Compound  Space group  Case  Theory  Result
PtCuO2  Pmna  temperature: 300  r2SCAN+rVV10  four-phonon scattering rate of heat-carrying phonons normalized to their total rate at 300 K (Boltzmann equation, r2SCAN functional) 14.2 %; thermal-conductivity-weighted median phonon mean free path at 300 K from r2SCAN BTE calculations 186.3 nm
GaCuPrSrO5  Cc  -  r²SCAN  average volume per atom 13.5 Å3/atom
Ca2KCsSb2  P4mm  -  r2SCAN+rVV10  convex hull distance ΔE_hull 17 meV/atom; cohesive energy Ec 2.94 eV atom⁻¹; volumetric mass density 3.37 g/cm3; formation energy with SOC -0.992 eV atom⁻¹
CuPt2Y  I4/mmm  -  PBEsol  direction-averaged ρλ 14.60 10⁻¹⁶ Ω m²; product of resistivity and electron mean free path in the ab plane 14.69 10⁻¹⁶ Ω m²; c-axis resistivity–mean free path product 14.41 10⁻¹⁶ Ω m²; Poisson's ratio from the Hill-averaged bulk and shear moduli 0.347; aggregate compressional wave velocity VP 4.133 km/s; transverse elastic wave velocity in the polycrystal 2.002 km/s